Simulation summary

Mg2Pb3S4Se (R-3m, no. 166) / PET-MAD-S 1.6 (machine-learned potential) / conventional cell volume (hexagonal axes, 30 atoms): 704.4 Å³
Rh2ZnGa (Fm-3m, no. 225) / DFT-r2SCAN / conventional cell volume (Z = 4): 213.3 Å³ / volume per atom: 13.33 Å³
Ni8Ge3Si5 (Pm, no. 6) / PET-OMat-S (machine-learned potential) / conventional cell volume: 203.0 Å³ / number of formula units Z: 1
cubic GeTe (Fm-3m, no. 225) / DFT (LDA) / conventional cell volume: 203.4 Å³ / number of formula units Z: 4 / volume per atom: 25.42 Å³
CoGaSn (F-43m) / rev-vdW-DF2 / conventional cell volume (12 atoms): 205.7 Å³ / volume per atom: 17.14 Å³
FeNiB2 (Amm2, no. 38) / CHGNet 0.3.0 (machine-learned potential) / conventional cell volume (Z = 2): 64.37 Å³
CdCrB3O7 (Cmme, no. 67) / PBE+U / conventional cell volume (48 atoms): 433.0 Å³
Rb5H3Cl2 (C2/m, no. 12) / DFT-HSE06 / conventional cell volume (20 atoms): 627.1 Å³ / volume per atom: 31.36 Å³
Ba2Y2O5 (P4/mmm, no. 123) / SevenNet-0 (machine-learned potential) / conventional cell volume: 167.4 Å³ / number of formula units Z: 1 / volume per atom: 18.60 Å³
Au2SbI (P3, no. 143) / r2SCAN+rVV10 / conventional cell volume (Z = 18): 2043 Å³ / volume per atom: 28.38 Å³
AuCu2I3 (P3m1, no. 156) / PBE+D4 / conventional cell volume: 349.3 Å³ / number of atoms in the cell: 12
Cu2CdGeS2Se2 (Fmm2, no. 42) / DFT-r2SCAN / conventional cell volume: 683.8 Å³ / number of atoms in the cell: 32
Ga2B2P3Sb (R3m, no. 160) / DFT-HSE06 / conventional cell volume (hexagonal axes, 24 atoms): 420.1 Å³
K2B4O7 (P-1, no. 2) / optB86b-vdW / conventional cell volume (Z = 4): 617.2 Å³ / volume per atom: 11.87 Å³
In2AlSb2As (P3m1) / PBE+D3 / conventional cell volume (6 atoms): 189.4 Å³
CdGaGeH (P3m1, no. 156) / PET-OMat-S (machine-learned potential) / conventional cell volume (Z = 1): 75.16 Å³
Ag2PdAuCl8 (P-1, no. 2) / r2SCAN+rVV10 / conventional cell volume: 280.9 Å³ / number of atoms in the cell: 12 / volume per atom: 23.41 Å³
Zn3N2 (R-3c, no. 167) / DFT-PBEsol / conventional cell volume (hexagonal axes, Z = 6): 336.1 Å³
rock-salt PbS / PET-OMat-S (machine-learned potential) / conventional cell volume: 216.3 Å³ / number of atoms in the cell: 8 / volume per atom: 27.04 Å³
Ti2Co2Cu (P4/mbm, no. 127) / HSEsol / conventional cell volume (10 atoms): 125.5 Å³
Ba3PtO4 (Pmm2, no. 25) / HSEsol / conventional cell volume: 143.0 Å³ / number of formula units Z: 1
ordered Cs0.5Na2.5Bi (P3m1, no. 156) / PET-MAD-S 1.6+D3(BJ) (machine-learned potential) / conventional cell volume (8 atoms): 285.4 Å³
Na2Li (Cmcm, no. 63) / PET-OMAD-S (machine-learned potential) / conventional cell volume (12 atoms): 370.7 Å³
Ta2Ru3Al (Cmmm, no. 65) / r2SCAN+SOC / conventional cell volume: 178.8 Å³ / number of formula units Z: 2
Ga2AlN2As (P3m1, no. 156) / DFT-PBEsol / conventional cell volume (Z = 1): 85.26 Å³ / volume per atom: 14.21 Å³
HfRh2In (Fm-3m, no. 225) / DFT-PBEsol / conventional cell volume (16 atoms): 262.0 Å³ / volume per atom: 16.37 Å³
SrV2(PO4)2·2H2O (C2/m, no. 12) / r2SCAN+U / conventional cell volume: 377.3 Å³ / number of formula units Z: 2
VFeCoBe (R-3m, no. 166) / DFT-r2SCAN / conventional cell volume (hexagonal axes, Z = 6): 241.0 Å³
thenardite-type Ag2SO4 / AM05 / conventional cell volume (Z = 8): 833.8 Å³ / volume per atom: 14.89 Å³
HgZn3S4 (Pmn21) / DFT-r2SCAN / conventional cell volume: 336.0 Å³ / number of atoms in the cell: 16
HfZrNi4 (F-43m, no. 216) / DFT-PBEsol / conventional cell volume: 321.9 Å³ / number of formula units Z: 4
Sr2ZrNbO6 (P4/mmm) / DFT-PBEsol / conventional cell volume (10 atoms): 134.8 Å³ / volume per atom: 13.48 Å³